Calculated properties

Formula & Space group & System & Theory & Result \\
\hline
TiNiAl2 & P4/mmm & (110) surface, film 4.0 angstroms in thickness & PBEsol+DMFT & electronic heat capacity coefficient γ 19.508 mJ/(mol K²) \\
V2CAs MAX phase & - & - & DFT (r2SCAN) & isochoric heat capacity (50 K) 7.6 J/(mol K); isochoric heat capacity (100 K) 34.0 J/(mol K); isochoric heat capacity (200 K) 65.6 J/(mol K); isochoric heat capacity (298 K) 80.0 J/(mol K); isochoric heat capacity (600 K) 93.6 J/(mol K); isochoric heat capacity (1000 K) 97.6 J/(mol K) \\
HoRuSi & Pnma & - & DFT (r2SCAN) & energy above hull 0.0 meV/atom; states at Fermi level 0.74 per eV per atom; unenhanced Sommerfeld coefficient 5.25 mJ/(mol K²); density 9.28 g/cm³ \\
Y3Rh7As4 & C2/m & - & DFT (r2SCAN) & energy above hull 0.0 meV/atom; cohesive energy 5.41 eV/atom; states at Fermi level 0.59 per eV per atom; unenhanced Sommerfeld coefficient 19.5 mJ/(mol K²); density 9.08 g/cm³ \\
Sc4ZrN5 & Immm & - & DFT (r2SCAN) & energy above hull 4 meV/atom; cohesive energy 6.74 eV/atom; states at Fermi level 0.14 per eV per atom; unenhanced Sommerfeld coefficient 3.3 mJ/(mol K²); density 4.93 g/cm³ \\
Sr2B6O11 & P2/c & - & r²SCAN+rVV10, harmonic & ratio of the lowest phonon gap's upper edge to its lower (1 if there is no gap) by r2SCAN 1.17; zero-point energy by r2SCAN 113.8 meV per atom; vibrational entropy at 298 K by r2SCAN 308 J/(mol K) \\
V4Ru5Pd & P4/mmm & - & DFT (r2SCAN) & energy above hull 67 meV/atom; cohesive energy 5.66 eV/atom; states at Fermi level 0.81 per eV per atom; unenhanced Sommerfeld coefficient 19.0 mJ/(mol K²); density 9.90 g/cm³ \\
CrV2WN4 & P-6m2 & +1.5% uniaxial strain along [0001] & PBEsol+DMFT & electronic heat capacity coefficient γ 17.512 mJ/(mol K²) \\
RbMgZrSe3 & P21/m & - & r²SCAN+rVV10 & energy above hull 69 meV/atom; cohesive energy 4.28 eV/atom; states at Fermi level 0.09 per eV per atom; unenhanced Sommerfeld coefficient 1.32 mJ/(mol K²); density 4.30 g/cm³ \\
magnesium indium sulfide (MgIn2S4) & I-42m & - & r²SCAN+rVV10 & vibrational entropy (50 K) 28.7 J/(mol K); vibrational entropy (100 K) 74.9 J/(mol K); vibrational entropy (200 K) 155.4 J/(mol K); vibrational entropy (298 K) 214.9 J/(mol K); vibrational entropy (600 K) 329.7 J/(mol K); vibrational entropy (1000 K) 417.2 J/(mol K) \\
CrPd4Cu & P4/mmm & - & DFT (r2SCAN) & energy above hull 12 meV/atom; cohesive energy 4.10 eV/atom; states at Fermi level 0.59 per eV per atom; unenhanced Sommerfeld coefficient 8.28 mJ/(mol K²); density 10.58 g/cm³ \\
La4Sb2N2S & C2/m & - & r²SCAN+rVV10 & energy above hull 26 meV/atom; cohesive energy 5.59 eV/atom; states at Fermi level 0.11 per eV per atom; unenhanced Sommerfeld coefficient 2.25 mJ/(mol K²); density 5.84 g/cm³; formation energy with spin-orbit coupling -1.682 eV/atom \\
BaMo3As3 & P63/m & - & DFT (r2SCAN) & energy above hull 31 meV/atom; cohesive energy 4.50 eV/atom; states at Fermi level 0.61 per eV per atom; unenhanced Sommerfeld coefficient 10.01 mJ/(mol K²); density 6.70 g/cm³ \\
Tl3CdNp2O9 & P-3m1 & - & r²SCAN+U & energy above hull 99 meV/atom; states at Fermi level 0.35 per eV per atom; unenhanced Sommerfeld coefficient 12.4 mJ/(mol K²); density 9.52 g/cm³; states at Fermi level with spin-orbit coupling 0.40 per eV per atom \\
HfMn4Pt15 & P4/mmm & - & DFT (r2SCAN) & energy above hull 3 meV/atom; cohesive energy 5.87 eV/atom; states at Fermi level 0.69 per eV per atom; unenhanced Sommerfeld coefficient 32.8 mJ/(mol K²); density 18.18 g/cm³; formation energy with spin-orbit coupling -0.619 eV/atom \\
AgAuTeS3 & P21/m & - & DFT (r2SCAN) & vibrational entropy (50 K) 38.4 J/(mol K); vibrational entropy (100 K) 88.8 J/(mol K); vibrational entropy (200 K) 165.6 J/(mol K); vibrational entropy (298 K) 219.0 J/(mol K); vibrational entropy (600 K) 319.2 J/(mol K); vibrational entropy (1000 K) 394.8 J/(mol K) \\